At the r²SCAN+rVV10 with dielectric-dependent hybrid r²SCAN band edges level, I-42d CuGaS2(110) on F-43m AlP(110) shows a VBO (film relative to the substrate) of 0.42 eV. According to r²SCAN+rVV10 with HSE06 band edges, tetragonal InGaP<sub>2</sub>(001) [zincblende (100)] on top of hexagonal zinc sulfide (10-10) [4H polytype] has a VBO (film relative to the substrate) of 0.99 eV and a CBO (film relative to the substrate) of -0.67 eV. According to r²SCAN+rVV10 with HSE06 band edges, orthorhombic molybdenum trioxide (100) on top of cubic gallium nitride (110) has a VBO (film relative to the substrate) of -2.32 eV and a CBO (film relative to the substrate) of -2.12 eV. According to r²SCAN+rVV10 with HSE06 band edges, cubic magnesium ditelluride (110) on top of tetragonal copper gallium diselenide (110) has a VBO (film relative to the substrate) of 0.0343 eV and a CBO (film relative to the substrate) of 0.413 eV. At the r²SCAN+rVV10 with HSE06 band edges level, tetragonal lanthanum oxychloride (001) on top of tetragonal Bi<sub>2</sub>OS<sub>2</sub>(001) shows a VBO (film relative to the substrate) of -2.34 eV and a CBO (film relative to the substrate) of 2.32 eV. At the HSE level, P-4m2 InGaSb2(112) [zincblende (110)] on F-43m CdSe(110), fit 2 (remark: not checked against measurements) shows a VBO (film relative to the substrate) of 1.57 eV and a CBO (film relative to the substrate) of 0.29 eV. According to r²SCAN+rVV10 with HSE06 band edges, hexagonal lithium niobite (0001) on top of trigonal MgBe<sub>2</sub>N<sub>2</sub>(0001) has a VBO (film relative to the substrate) of 0.662 eV and a CBO (film relative to the substrate) of -2.41 eV. At the r²SCAN+rVV10 with HSE06 band edges level, tetragonal silver gallium selenide (101) on top of orthorhombic silicon triboride (100) shows a VBO (film relative to the substrate) of 0.33 eV and a CBO (film relative to the substrate) of -0.47 eV. According to r²SCAN+rVV10 with HSE06 band edges, monoclinic scandium tantalate (110) on top of tetragonal AlInAs<sub>2</sub>(100) [zincblende (110)] has a VBO (film relative to the substrate) of -4.05 eV and a CBO (film relative to the substrate) of 0.35 eV. According to r²SCAN+rVV10 with HSE06 band edges, cubic indium antimonide (111)A on top of orthorhombic barium disilicate (100) has a VBO (film relative to the substrate) of 4.03 eV and a CBO (film relative to the substrate) of -2.56 eV. At the r²SCAN+rVV10 with HSE06 band edges level, cubic copper niobium sulfide (110) on top of cubic silicon(110), lattice match 3 shows a VBO (film relative to the substrate) of -1.00 eV and a CBO (film relative to the substrate) of 0.458 eV. According to r²SCAN+rVV10 with HSE06 band edges, rhombohedral calcium cyanamide (01-12) on top of tetragonal copper zinc germanium selenide (001) has a VBO (film relative to the substrate) of -1.37 eV and a CBO (film relative to the substrate) of 2.69 eV. At the r²SCAN+rVV10 with HSE06 band edges level, R-3m Ba3P2O8(0001) on P63/mmc MoS2(0001) shows a VBO (film relative to the substrate) of 0.11 eV and a CBO (film relative to the substrate) of 5.72 eV. At the r²SCAN+rVV10 with HSE06 band edges level, Pnma Sr2Sn(100) on I-42d CuInS2(103) shows a VBO (film relative to the substrate) of 0.357 eV and a CBO (film relative to the substrate) of -0.304 eV. According to r²SCAN+rVV10 with HSE06 band edges, monoclinic barium bismuthate (111) on top of tetragonal InGaSb<sub>2</sub>(112) [zincblende (110)] has a VBO (film relative to the substrate) of -1.01 eV and a CBO (film relative to the substrate) of -0.54 eV. According to r²SCAN+rVV10 with HSE06 band edges, monoclinic tricalcium tungstate (001) on top of hexagonal Ba<sub>4</sub>Ta<sub>2</sub>O<sub>9</sub>(0001) has a VBO (film relative to the substrate) of -0.39 eV and a CBO (film relative to the substrate) of -1.38 eV. At the r²SCAN+rVV10 with HSE06 band edges level, trigonal MgO<sub>2</sub>H<sub>2</sub>(0001) on top of cubic cuprous oxide (111) shows a VBO (film relative to the substrate) of -2.91 eV and a CBO (film relative to the substrate) of 1.68 eV. According to HSE, cubic gallium arsenide (110) on top of tetragonal AlInP<sub>2</sub>(100) [zincblende (110)] (remark: not checked against measurements) has a VBO (film relative to the substrate) of 0.64 eV and a CBO (film relative to the substrate) of -0.21 eV. In experiments on the interface of GaAs with In0.5Al0.5P, the valence band offset is 0.62 eV (GaAs's edge is the higher) and the conduction band offset is 0.31 eV (In0.5Al0.5P's edge is the higher). At the r²SCAN+rVV10 with HSE06 band edges level, tetragonal CaZnF<sub>4</sub>(112) on top of monoclinic NdCuS<sub>2</sub>(001) (remark: 4f levels left out) shows a VBO (film relative to the substrate) of -4.55 eV and a CBO (film relative to the substrate) of 1.20 eV. At the r²SCAN+rVV10 with HSE06 band edges level, hexagonal Al<sub>5</sub>C<sub>3</sub>N(0001) on top of trigonal barium zincate (10-10) shows a VBO (film relative to the substrate) of 1.35 eV and a CBO (film relative to the substrate) of -0.33 eV. According to r²SCAN+rVV10 with HSE06 band edges, cubic aluminum antimonide (110) on top of tetragonal CdZnTe<sub>2</sub>(100) [zincblende (110)], lattice match 3 (remark: this method missed its lab check) has a VBO (film relative to the substrate) of 0.26 eV and a CBO (film relative to the substrate) of 0.29 eV. At the r²SCAN+rVV10 with HSE06 band edges level, P63mc CdSe(10-10) on F-43m SiC(110) shows a VBO (film relative to the substrate) of 0.816 eV and a CBO (film relative to the substrate) of 0.0495 eV. According to r²SCAN+rVV10 with HSE06 band edges, cubic TiPtSn(110) on top of cubic zirconia(110) has a VBO (film relative to the substrate) of 3.46 eV and a CBO (film relative to the substrate) of -0.332 eV. At the r²SCAN+rVV10 with HSE06 band edges level, Fm-3m CeO2(110) on R-3m SrCN2(01-12) shows a VBO (film relative to the substrate) of -1.40 eV and a CBO (film relative to the substrate) of -2.34 eV. At the r²SCAN+rVV10 with HSE06 band edges level, orthorhombic calcium metaniobate (010) on top of rhombohedral Sr<sub>3</sub>P<sub>2</sub>O<sub>8</sub>(01-12) shows a VBO (film relative to the substrate) of -0.04 eV and a CBO (film relative to the substrate) of -2.29 eV. At the r²SCAN+rVV10 with HSE06 band edges level, trigonal CaCd<sub>2</sub>P<sub>2</sub>(0001) on top of trigonal tin diselenide (0001) shows a VBO (film relative to the substrate) of 0.87 eV and a CBO (film relative to the substrate) of 1.22 eV. According to r²SCAN+rVV10 with HSE06 band edges, P4mm PbTiO3(210) on Fm-3m LaP(100) has a VBO (film relative to the substrate) of -2.08 eV and a CBO (film relative to the substrate) of 0.71 eV. At the r²SCAN+rVV10 with HSE06 band edges level, I-42d CdSiAs2(110) on Fmmm Cs2P3(001) shows a VBO (film relative to the substrate) of -0.96 eV and a CBO (film relative to the substrate) of -0.90 eV. According to r²SCAN+rVV10 with HSE06 band edges, cubic gallium phosphide (110) on top of cubic aluminum phosphide (110) has a VBO (film relative to the substrate) of 0.676 eV and a CBO (film relative to the substrate) of 0.623 eV. Experiment gives the interface of AlP with GaP (zincblende) a valence band offset of 0.55 eV (GaP's edge is the higher). According to r²SCAN+rVV10 with HSE06 band edges, cubic potassium chloride (100) on top of tetragonal Ca<sub>4</sub>As<sub>2</sub>O(001), lattice match 2 has a VBO (film relative to the substrate) of -4.47 eV and a CBO (film relative to the substrate) of 0.266 eV. According to r²SCAN+rVV10 with HSE06 band edges, cubic carbon(100) on top of tetragonal Ba<sub>4</sub>As<sub>2</sub>O(001) has a VBO (film relative to the substrate) of -1.67 eV and a CBO (film relative to the substrate) of 2.50 eV. According to r²SCAN+rVV10 with HSE06 band edges, cubic copper(I) iodide (110) on top of rhombohedral lanthanum aluminate (11-20) has a VBO (film relative to the substrate) of 2.70 eV and a CBO (film relative to the substrate) of 0.00824 eV.